compound & space group & theory & result \\
\hline
CrFeCo2 & I-4m2 & PBEsol+DMFT & electronic specific heat coefficient 25.756 mJ/(mol K²) \\
Zr₄Nb₂Al₃C₃ & No. 15 & r²SCAN & energy above hull (E_hull) 28 meV atom⁻¹; cohesion energy 6.49 eV per atom; total density of states (TDOS) at E_F 0.35 per eV per atom; bare Sommerfeld coefficient 9.8 mJ/(mol K²); D_calc 5.68 g/cm^3 \\
KLi₂Ga₂Ge₂ & No. 166 & r²SCAN & energy above hull (E_hull) 2 meV atom⁻¹; cohesion energy 2.83 eV per atom; total density of states (TDOS) at E_F 0.17 per eV per atom; bare Sommerfeld coefficient 2.87 mJ/(mol K²); D_calc 3.90 g/cm^3 \\
Ba₂RhPd & No. 11 & r²SCAN & energy above hull (E_hull) 66 meV atom⁻¹; cohesion energy 3.74 eV per atom; total density of states (TDOS) at E_F 0.62 per eV per atom; bare Sommerfeld coefficient 5.84 mJ/(mol K²); D_calc 6.53 g/cm^3 \\